Compound	Space group	Theory	Result
rhombohedral Mg1 N3 O6 Rb1	No. 146	LDA	unit cell volume (hexagonal axes, 33 atoms) 382.6 Å³
tetragonal Pt1 Rh3	No. 139	r2SCAN	unit-cell volume (8 atoms) 112.8 Å³; volume per atom 14.10 Å³
tetragonal Li4 Si1 Te4	No. 121	r2SCAN	unit-cell volume 518.2 Å³; number of formula units Z 2; volume per atom 28.79 Å³
tetragonal copper zinc tin sulphide (Cu2ZnSnS4)	No. 82	WC	unit cell volume (16 atoms) 317.9 Å³
w-BN	P63mc	PET-OMat-S (machine-learned potential)	cell volume (4 atoms) 23.85 Å³; volume per atom 5.964 Å³
trigonal Ga2 S1 Se1	No. 156	r2SCAN+D3(BJ)	conventional cell volume 183.3 Å³; number of formula units Z 2; volume per atom 22.91 Å³
rhombohedral Os1 Re3 Y1 Zr1	No. 160	r2SCAN	unit-cell volume (hexagonal axes) 320.8 Å³; number of formula units Z 3
rhombohedral O2 Sn1 V1	No. 166	PBEsol	conventional cell volume (hexagonal axes) 159.6 Å³; number of atoms in the cell 12; volume per atom 13.30 Å³
Pt6ZnIn	P4/mmm	r2SCAN	unit-cell volume 123.8 Å³; number of atoms in the cell 8
Li2HfN2	P42/nnm	r2SCAN	unit-cell volume (10 atoms) 110.0 Å³
orthorhombic tungstia (WO3)	No. 63	SevenNet-0+D3(BJ) (machine-learned potential)	conventional cell volume (16 atoms) 258.7 Å³
Ni3Tl2S2	R-3m	r2SCAN	volume of the unit cell (hexagonal axes, 21 atoms) 362.5 Å³
orthorhombic F3 Li1 V1	No. 31	r2SCAN+U	unit cell volume 113.5 Å³; number of formula units Z 2; volume per atom 11.35 Å³
trigonal Ag1 Cl6 Cu1	No. 149	r2SCAN	volume of the conventional unit cell 170.6 Å³; number of atoms in the cell 8
trigonal Cd2 Sb2 Sr1	No. 164	PBE	volume of the unit cell (Z = 1) 156.9 Å³
La7Ti8Sb8O45(TeO3)	P1	HSE06	unit-cell volume 972.7 Å³; number of atoms in the cell 72
hexagonal Ca6 La3 Os1	No. 194	r2SCAN	cell volume V 801.4 Å³; number of atoms in the cell 20
TiMoMn2	Fm-3m	r2SCAN	volume of the conventional unit cell 207.5 Å³; number of atoms in the cell 16
Si4C3Ge	P-43m	MACE-MPA-0 (machine-learned potential)	unit cell volume 102.4 Å³; number of atoms in the cell 8; volume per atom 12.81 Å³
cubic Ac2 Os1 Te1	No. 225	r2SCAN	conventional cell volume (16 atoms) 473.3 Å³
rhombohedral Ga3 In1 P4	No. 160	PET-OMat-S (machine-learned potential)	volume of the unit cell (hexagonal axes) 533.5 Å³; number of formula units Z 3; volume per atom 22.23 Å³
monoclinic elemental selenium (Se)	No. 12	PBE+D3(BJ)	volume of the unit cell 132.4 Å³; number of atoms in the cell 6
ScIrRh2	P4/mmm	PBEsol	conventional cell volume 58.38 Å³; number of formula units Z 1
tetragonal H1 Mn3 Ni1	No. 115	r2SCAN	cell volume (Z = 1) 54.25 Å³